C17H26N2O9 [P1]
functional: HSE
calculated band gap: 5.85 eV

BaAgBi [P-6m2]
functional: HSE
calculated band gap: 0.00 eV

PtMgCuO4 [Imma]
functional: HSE
calculated band gap: 3.16 eV

SnPb3Te4 [C2/m]
functional: HSE
calculated band gap: 0.88 eV

Sn6STe5 [C2/m]
functional: r²SCAN
calculated band gap: 0.00 eV

HgGaCl4 [P-1], -2.4% uniaxial strain along [100]
functional: DFT-LDA
calculated band gap: 2.59 eV

cubic PTO
functional: DD-r2SCANH with spin-orbit coupling
calculated band gap: 2.80 eV

CaPb3Ge2O8 [C2], +0.5% uniaxial strain along [010]
functional: DD-r2SCANH
calculated band gap: 4.82 eV

LiAg2TaSe4 [I-4]
functional: HSE
calculated band gap: 2.00 eV

SnPuRbI6 [P312]
functional: HSE
calculated band gap: 2.44 eV

W2PbSrS8 [I-4]
functional: GW (G0W0@r2SCAN)
calculated band gap: 2.12 eV

In2Ca2I3Cl3 [Cm]
functional: evGW@r2SCAN
calculated band gap: 5.10 eV

Sc2HfO2 [Immm]
functional: HSE
calculated band gap: 0.00 eV

Bi2Ge3Se6 [R-3m]
functional: HSE
calculated band gap: 0.54 eV

IrMgSr3O6 [R-3c]
functional: HSE
calculated band gap: 1.37 eV

Al3ZnAu4Ca2 [P-4m2]
functional: r²SCAN
calculated band gap: 0.00 eV